Simulation summary

When BaSr2CaIr4 (space group Pm) (1 + 1 superlattice) is calculated with PBEsol, the ΔE_f is -0.17 eV per atom.
When BiCuHfS4 (space group Imma) is calculated with r2SCAN, the energy above the convex hull is 23 meV/atom, the cohesive energy is 4.44 eV per atom, the mass per unit volume is 6.21 g/cm³ and the formation energy with SOC is -0.907 eV per atom.
When SrReF6 (space group R-3) is calculated with PBEsol, the net spin moment is 0.38 μB per atom.
We ran HSE06 on TiSiC2 (space group P3m1) (ε_[0001] = -3%, uniaxial) and found that its cell volume per atom is 11.4 Å^3/atom.